Computed values

Task: estimate the BEEF-vdW result for Cu2NbTi3 in P4/mmm, tetragonal.
Answer: volume 15.7 Å^3/atom

Q: What does r²SCAN give for LaO8Sr2Y in Cm, monoclinic?
A: The volume is 15.4 Å^3/atom.

Task: estimate the PBEsol result for Au4Pd3 in I4/mmm, tetragonal.
Answer: volume 15.9 Å^3/atom

Q: What does r²SCAN give for Al2NbRu6Ti3 in C2/m, monoclinic?
A: The volume is 14.3 Å^3/atom.